First-principles data

BaGe2P2 (P42mc) was studied in HSE06 with spin–orbit coupling, where its S_undoped(900 K) equals -85 uV/K.

MgTiRhIn (F-43m) was studied in DFT (PBEsol), where its formation energy from the elements equals -0.40 eV per atom.

AsSAt (P21/c) was studied in r2SCAN+rVV10, where its S NQCC (absolute value) equals 27.7 MHz, its highest pure quadrupole resonance frequency of sulfur equals 14.9 MHz, its main component V_zz of the EFG tensor at At equals 170 ×10²¹ V/m² and its astatine electric field gradient (EFG) asymmetry parameter equals 0.14.

ScTi2Sb (Cmcm) was studied in DFT (r2SCAN), where its stiffness matrix element C44 equals 54.5 GPa, its stiffness matrix element C55 equals 91.5 GPa and its stiffness matrix element C66 equals 55.4 GPa.

Within r2SCAN+D3(BJ), ScHAt2 (P63/mmc) is found to have a minimum optical phonon frequency ω_min at the Γ point (imaginary modes negative) of 12.01 cm^-1.

Mo on Tc's site in scheelite-type KTcO4 (I41/a) was studied in r2SCAN with HSE06 band edges (remark: further charges may be stable), where its unpaired-spin count for q = +1 equals 0.00, its unpaired-spin count for q = 0 equals 1 and its unpaired-spin count for q = -1 equals 0.00.

ZnInGaSe4 (I-4) was studied in DFT (r2SCAN), where its average electronic part of the relative permittivity equals 6.811 and its zero-frequency electronic refractive index (directional average) equals 2.610.

Within DFT (r2SCAN), Sr2In3Sn (Cm) is found to have a stiffness matrix element C11 of 74.0 GPa, a stiffness matrix element C12 of 25.7 GPa, a stiffness matrix element C13 of 17.5 GPa, a stiffness matrix element C22 of 65.7 GPa, a stiffness matrix element C23 of 34.7 GPa and a stiffness matrix element C33 of 57.9 GPa.

Cs3(B12H12)Cl (R-3m) (at 300 K) was studied in DFT (r2SCAN), where its ρc_v equals 1.35 MJ/(m³ K) and its heat-capacity-weighted anharmonic linewidth-to-frequency ratio in percent equals 3.2.

HgBiP (P3m1) was studied in r2SCAN+rVV10, where its volume per atom equals 25.7 Å³/atom.

Within DFT (r2SCAN), SrPd6Sn4 (P-6m2) is found to have a free-carrier plasma frequency of 3.62 eV, an rms band velocity at the Fermi level of 5.24 ×10⁵ m/s, a product of resistivity and mean free path of 21.0 ×10⁻¹⁶ Ω m², a lowest Drude plasma frequency of 3.15 eV, a largest intraband plasma frequency of 4.43 eV and a ρλ product along the best axis of 15.2 ×10⁻¹⁶ Ω m².

Within DFT (r2SCAN), Sc7HfZr4 (P2/m) is found to have a computed band gap with SOC of 0.00 eV.

Within HSE06+BSE, NaLuRuH6 (F-43m) (remark: doubtful) is found to have a lowest direct exciton binding energy of 0.536 eV and a n(589 nm) with excitonic effects of 2.469.

Within DFT (r2SCAN), FeNiPdPt (I-4m2) is found to have a magnetic moment at the Fe site of 3.41 μ_B, a magnetic moment at the Ni site of 0.89 μ_B, a magnetic moment at the Pd site of 0.37 μ_B and a magnetic moment at the Pt site of 0.44 μ_B.

Within DFT (r2SCAN), Zr2Fe3Ni (P63/mmc) is found to have a N_4d(E_F) of Zr in states/(eV·Zr atom) of 0.47, a N_3d(E_F) of Fe in states/(eV·Fe atom) of 0.56 and a N_3d(E_F) of Ni in states/(eV·Ni atom) of 0.63.

Within hybrid DFT (HSE06), Zr2VTe4 (P-1) is found to have a density of electronic states g(E) within roughly 0.4 eV on either side of the Fermi level of 0.323 states/eV per atom and a largest local magnetic moment (spin contribution) of 2.444 μ_B.

Within hybrid DFT (HSE06), DyAs (Fm-3m) (remark: 4f levels left out) is found to have a computed bandgap energy of 0.00 eV.

Zr4Pd5In (P4/mmm) (+2% uniaxial strain along [110]) was studied in DFT (PBEsol), where its density of electronic states g(E) within roughly 0.2 eV on either side of the Fermi level equals 0.899 states/eV per atom, its total energy per atom referenced to zero strain equals 1.612 meV/atom and its uniaxial stress σ (positive in tension) equals 1.583 GPa.

MnPS3(001) covered by Pt3Te4(0001) was studied in r2SCAN+rVV10, where its shortest interatomic distance across the interface equals 3.51 Å and its interfacial dipole equals 0.10 eV.

manganese metasilicate clinopyroxene was studied in r2SCAN+U, where its m_spin(Mn) equals 4.23 μ_B.

Within hybrid DFT (HSE06), BaNi2(AsO4)2 (R-3) is found to have a clamped-ion dielectric permittivity ε(∞) of 3.33, an optical refractive index of 1.83, a double refraction of 0.056, a sub-bandgap reflectance of 0.085 and an α_el of 17.6 Å³ per formula unit.

Within r2SCAN shifted to the HSE06 gap, ScTaRh2Sb2 (Pmn21) is found to have a n (E ∥ a, λ = 589 nm) of 5.11, a RI at 589 nm (along b) of 5.15 and a c-axis refractive index at 589 nm of 5.20.

NbFeGe (Pnma) was studied in DFT (r2SCAN), where its free-carrier plasma frequency equals 2.25 eV, its rms band velocity at the Fermi level equals 2.45 ×10⁵ m/s, its product of resistivity and mean free path equals 25.8 ×10⁻¹⁶ Ω m², its lowest Drude plasma frequency equals 2.13 eV, its largest intraband plasma frequency equals 2.36 eV and its ρλ product along the best axis equals 24.4 ×10⁻¹⁶ Ω m².

Sc3Pt (Pnma) was studied in DFT (r2SCAN), where its absorption cross section per unit volume of a small sphere in water from 400 to 700 nm equals 20 μm²/μm³ and its absorption cross section per unit volume of a small sphere in water from 700 to 1350 nm equals 5.2 μm²/μm³.